Computed values

## Ca3GdTe4 in R-3m, no. 166
r2SCAN meta-GGA results
bulk elastic modulus: 45 GPa

## L21 Co2CrSi
r2SCAN meta-GGA results
density: 7.53 g/cc
formation energy ΔEcp relative to the most competing phases: -32 meV/atom
cohesive energy Ec: 4.72 eV atom⁻¹
DOS(EF): 0.51 per eV per atom

## chalcopyrite AgAlS2 in I-42d, +2.4% biaxial strain in the (001) plane
DD-PBE0 results
computed energy gap: 3.17 eV
measured: unstrained AgAlS2 (chalcopyrite, I-42d): band gap 3.13 eV

## scandium orthovanadate (ScVO4) in Cmcm, no. 63
HSE06 hybrid DFT results
lowest zone-centre optic mode frequency (negative when imaginary): 144.0 cm^-1

## Bi2Ti4O11(100) on a ZnAl2Se4(001) substrate
r²SCAN+rVV10 results
work of separation per unit area: 0.676 J m-2
shortest nearest-neighbour distance across the interface: 1.72 angstrom
interface dipole: -1.84 eV

## C14H21NO4 in P-1, no. 2
r²SCAN+rVV10 results
E_f: -0.20 eV atom⁻¹

## Fr2PdPo2 in Immm, no. 71
r²SCAN+rVV10 results
electron effective mass for density of states calculations: 1.5 m₀
effective density of states for electrons at T = 300 K: 4.4e+19 cm⁻³
energy separation between the two lowest conduction bands: 2.21 eV
hole effective mass: 0.59 m₀
DOS effective mass m*_DOS (holes): 1.4 m₀
effective density of states at the valence band edge at 300 K: 4.1e+19 cm⁻³

## Ga3IrTb in Pnma, no. 62
r2SCAN meta-GGA results
density: 9.99 g/cc
formation energy ΔEcp relative to the most competing phases: 61 meV/atom
DOS(EF): 0.33 per eV per atom

## AlGePSr2 in P2_1/m, no. 11
HSE06 hybrid DFT results
computed energy gap: 0.35 eV

## PuSnTe4Tl2 in P2/m, no. 10
r²SCAN+rVV10 results
computed energy gap: 0.00 eV

## MnO10Si4Zn in P4/ncc, no. 130
r²SCAN+U results
density: 3.33 g/cc

## Cu2RuY4Zn in R-3m, no. 166
r2SCAN meta-GGA results
average Bader charge of Y: 1.50 e
average Bader charge of Ru: -2.14 e
average Bader charge of Cu: -1.27 e
average Bader charge of Zn: -1.33 e